First-principles data

1. Cd/In2AsP(001) interface: r2SCAN with HSE06 band edges (remark: this method failed a lab check: a barrier's change between two contacts on one III–V crystal; this method failed a lab check: a barrier's change between two nitrides or other such compounds on Si or Ge) φ_Bn 0.22 eV, φ_Bp 0.53 eV